| Compound | Symmetry | System | Method | Linear specific heat coefficient γ [mJ/(mol K²)] |
|---|---|---|---|---|
| HfZrCo2Zn | Imm2 | - | PBEsol+DMFT | 11.800 |
| Sc2Co3Ir3B4 | P6/mmm | - | PBEsol+DMFT | 28.62 |
| monoclinic Ni₂Pd₈Ga | C2/m | - | PBEsol+DMFT | 52.67 |
| D019 Ni₃In | - | (0001) facet, film thickness 6.2 Å | PBEsol+DMFT | 43.60 |
| Cr3Fe2Ni2 | Imm2 | at 15 GPa | PBEsol+DMFT | 29.232 |
| rhombohedral Sc₄PdAu₂Ga | R3̄m | - | PBEsol+DMFT | 14.016 |
| orthorhombic HfNbC₂ | Pmmn | - | PBEsol+DMFT | 3.132 |
| cubic Ta₂CrFe | Pm3̄m | - | PBEsol+DMFT | 9.800 |